Calculations on Cu2 Hf1 In2 O8 Sn1 (space group Imm2) with MS2 yield a net moment per formula unit of 0.4 μB.
With HSE06 hybrid DFT, we obtain for Fe4Cu3Pt2 (space group Imm2) (remark: another spin order may be lower) a net moment per formula unit of 13.70 μB.
Calculations on In3 S2 Te1 Tl3 (space group P31m) with r2SCAN meta-GGA yield a net moment per formula unit of 0.00 μB.
With DFT-LDA, we obtain for Bi1 Fe1 Mn1 (space group P-62m) (remark: another spin order may be lower) a net moment per formula unit of 5.55 μB.
Calculations on ThOTe (space group P4/nmm) with r2SCAN+rVV10 yield a net moment per formula unit of 0.00 μB.
With r2SCAN meta-GGA, we obtain for O3-type NaCoO2 a net moment per formula unit of 0.00 μB.
Calculations on Ce3 La3 Mg1 Sn1 (space group P-4m2) with HSE06 hybrid DFT (remark: another spin order may be lower) yield a net moment per formula unit of 3.49 μB.
With r2SCAN+U, we obtain for Na2CuPd2O6 (space group C2/m) a net moment per formula unit of 0.00 μB.
Calculations on Br6 In2 Zr1 (space group P4/mnc) with vdW-DF-cx yield a net moment per formula unit of 0.00 μB.
Calculations on As2 Ni4 Yb1 (space group P42/mnm) with r2SCAN meta-GGA yield a net moment per formula unit of 0.00 μB.
Calculations on N2 S3 Y4 (space group C2/m) with GGA-PBE yield a net moment per formula unit of 0.00 μB.
With r2SCAN meta-GGA, we obtain for Cu1 Sc1 Se2 (space group R3m) a net moment per formula unit of 0.00 μB.
Calculations on C6H4SBr2 (space group P21/c) with r2SCAN+rVV10 yield a net moment per formula unit of 0.00 μB.
Calculations on In1 Li1 Pd4 Si1 (space group P4/mmm) with r2SCAN meta-GGA yield a net moment per formula unit of 0.00 μB.
Calculations on Ba2 Bi2 O1 Se4 (space group P4/mmm) with r2SCAN meta-GGA yield a net moment per formula unit of 0.00 μB.
With r2SCAN+rVV10, we obtain for C4 Cd1 N8 Zn3 (space group C222) a net moment per formula unit of 0.00 μB.
With r2SCAN+rVV10, we obtain for Cu1 Pt1 S2 (space group Pmmm) a net moment per formula unit of 0.00 μB.
Calculations on Al1 As1 Cd1 Se1 (space group Pca21) with HSE06+D3 yield a net moment per formula unit of 0.00 μB.
With rVV10, we obtain for BiI3-type FeCl3 a net moment per formula unit of 0.00 μB.
Calculations on K2CoO3 (space group Cmce) with r2SCAN+U yield a net moment per formula unit of 0.00 μB.
With r2SCAN meta-GGA, we obtain for Mo3 N4 Tc1 (space group P63mc) a net moment per formula unit of 0.00 μB.
With r2SCAN+rVV10, we obtain for In1 Se1 Te1 (space group P21/c) a net moment per formula unit of 0.00 μB.
With GGA-PBE, we obtain for Na5Ni9As7 (space group P-6) a net moment per formula unit of 0.00 μB.
With r2SCAN+rVV10, we obtain for C1 Cl1 Y1 (space group P21/c) a net moment per formula unit of 0.00 μB.